DFT results

With DFT-HSE06, we obtain for Heusler MnIr2Al (space group Fm-3m) a unit cell volume of 220.4 Å³ and a number of formula units Z of 4. Calculations on the potassium barium phosphide KBaP (space group F-43m) with r²SCAN+rVV10 yield a cell volume of 438.4 Å³ and a number of atoms in the cell of 12.